Calculated properties

tetragonal FePt6Ni (P4/mmm) by PBEsol -> computed band gap 0.00 eV
wurtzite GaP by r2SCAN -> elastic stiffness constant C11 171 GPa, elastic stiffness constant C12 53.7 GPa, elastic stiffness constant C13 34.4 GPa, elastic stiffness constant C33 200 GPa, elastic stiffness constant C44 46.8 GPa
Cs2SnAsH (P21/m) by r2SCAN+rVV10 -> effective mass of holes at an angle of 4° to [101] 0.40 m_e, hole effective mass along [010] 0.83 m_e, hole band mass in a direction inclined at 22° to [100] 7.0 m_e
rhombohedral Ba6Pd2AgAu (R3) by r2SCAN -> shear elastic modulus 8.5 GPa, E-modulus 22.5 GPa, Poisson's ratio σ 0.32, ρ_calc 5.21 g/cm3, bulk modulus 20.6 GPa, Ranganathan–Ostoja-Starzewski anisotropy index 0.20
F-43m InAs(110) on R-3 MgPSe3(0001) by r2SCAN+rVV10 -> W_sep 0.20 J m⁻², shortest nearest-neighbour distance across the interface 3.58 angstrom, interfacial dipole energy 0.15 eV
orthorhombic ordered CdTe0.75Se0.25(010) surface (Pmm2), CdTe termination above CdSe, from the bulk band edges by HSE06 -> conduction band minimum below the vacuum level 4.41 eV
Ba4Zn3F14 (P-62m) by r2SCAN -> shear elastic modulus 26.9 GPa, E-modulus 71.7 GPa, Poisson's ratio σ 0.33, ρ_calc 5.19 g/cm3, bulk modulus 70.3 GPa, Ranganathan–Ostoja-Starzewski anisotropy index 0.05
tetragonal BaLa2Ta2N6 (I4/mmm) by r2SCAN -> interband transition threshold 1.10 eV, solar absorptance of an opaque sample 71 %, luminous transmittance T_lum for a 10 nm thin film 63 %, spectral width of the hyperbolic regime 0.00 eV, average interband ε₂ between 800 and 2500 nm 1.5